DFT results

| Compound | Symmetry | Functional | Remark | Result |
|---|---|---|---|---|
| K2CuPdCl6 | Pc, #7 | r2SCAN+rVV10 | - | net moment 0.00 μB per formula unit |
| Sr16ZnCr7Sb8O48 | I4/m, #87 | r2SCAN+U | the magnetic order is undecided | net moment per formula unit 20.0 μB |
| half-Heusler GdPtBi | - | RPBE | other calculations of this phase find no net moment | magnetic moment 7.01 μB/formula unit |
| CoPt2Pd | P4/mmm, #123 | r2SCAN+SOC | - | magnetic moment per formula unit 2.98 μB |
| Ca2AgO3 | P-1, #2 | HSE06 | - | total magnetic moment per formula unit 0.00 μB |
| Mg2Co3 | C2/m, #12 | r2SCAN | - | net moment per formula unit 4.84 μB |
| Pr3ScCo8Sb8 | P4/mmm, #123 | r2SCAN | 4f moments left out; the magnetic order is undecided | total magnetic moment per formula unit 0.09 μB |
| 1T-FeCl2 | P-3m1, #164 | LDA (VWN) | other calculations of this phase find no net moment | net moment 4.00 μB per formula unit |
| FePd3 | P4/mmm, #123 | rVV10 | - | net magnetic moment 0.00 μB per formula unit |
| Li4Al3Si3O12Cl | P-43n, #218 | r2SCAN+rVV10 | - | total magnetic moment 0.00 μB per formula unit |
| TmPdSb | F-43m | r2SCAN | other calculations of this phase find no net moment | net magnetic moment 1.71 μB/formula unit |
| Nb3Mn8Al | P3m1, #156 | PBEsol | other calculations of this phase find no net moment | total magnetic moment 0.98 μB per formula unit |
| RbTe2Se | R3m, #160 | r2SCAN+rVV10 | - | total magnetic moment 0.00 μB per formula unit |
| HfZr5FeNi | Fmm2 | SOGGA | - | total magnetic moment 0.29 μB/formula unit |
| CoNiCu4 | P4/mmm, #123 | BLYP | another spin order may be lower | net moment per formula unit 1.58 μB |
| SrCaFe2O6 | P4/mmm, #123 | PBEsol+U | another spin order may be lower | total spin moment 8.06 μB per formula unit |
| Li2ZnGeTe4 | I-4, #82 | r2SCAN | - | total spin moment 0.00 μB/formula unit |
| MnAlCr4S8 | F-43m | r2SCAN | - | net moment per formula unit 7.91 μB |
| Ti4Ge2N3 | P63/mmc, #194 | r2SCAN | - | magnetic moment 0.00 μB per formula unit |
| BaSr2CaAg | P4/mmm | r2SCAN | - | net magnetic moment 0.04 μB/formula unit |
| Nb4VN5 | I4/mmm, #139 | PBEsol | another spin order may be lower | total spin moment per formula unit 1.00 μB |
| Rb2TeSe2 | Cmc21, #36 | r2SCAN+rVV10 | - | net magnetic moment 0.00 μB per formula unit |
| Pd2MoO4 | C2/c, #15 | r2SCAN | - | magnetic moment per formula unit 0.00 μB |
| In2SnSe | I-42d, #122 | r2SCAN+rVV10 | - | total magnetic moment 0.00 μB/formula unit |
| tetragonal LaC2 | I4/mmm | r2SCAN+rVV10 | - | net magnetic moment 0.00 μB per formula unit |
| Ti2Se2S | Immm | r2SCAN | the magnetic order is undecided | total spin moment 0.00 μB per formula unit |
| YFe2Ge2 | I4/mmm | PBEsol | doubtful | magnetic moment 1.04 μB per formula unit |
| In2TeSe4 | I4/m, #87 | r2SCAN+rVV10 | - | net magnetic moment per formula unit 0.00 μB |
| Mo8MnCoPt2Ni4 | I4/mmm | PBE+rVV10L | another spin order may be lower | magnetic moment 1.45 μB/formula unit |
| ZnSc15N16 | Im-3m, #229 | r2SCAN | - | net magnetic moment 0.00 μB/formula unit |
| Na2AsTe3 | P21/c | r2SCAN+rVV10 | - | total magnetic moment 0.00 μB per formula unit |
| MnPtNiIn | F-43m, #216 | revTPSS | - | magnetic moment per formula unit 4.31 μB |